Simulation summary

* W$_{6}$PtNi in No. 123: PBEsol+DMFT electronic specific heat coefficient 15.240 mJ/(mol K²)
* Na$_{2}$PuTiSe$_{4}$ in No. 10: DFT (r2SCAN) ΔE$_{hull}$ 40 meV/atom, energy of cohesion 4.08 eV atom⁻¹, DOS at the Fermi level 0.19 per eV per atom, γ$_{band}$ 3.68 mJ/(mol K²), D$_{calc}$ 5.67 g/cm^3, formation energy with SOC -1.558 eV atom⁻¹